crystal, symmetry, functional, remark, result
glassy TaSiOx (Ta:Si = 88:12), -, r2SCAN+rVV10, a learned potential made the glass; this method failed its lab check; its conductivities tend to be low, Allen-Feldman thermal conductivity at 300 K 0.641 W/(m K); thermal diffusivity at 300 K 0.306 mm²/s
TiFeCo2, Fm-3m, DFT-r2SCAN, -, energy of formation -0.3 eV/atom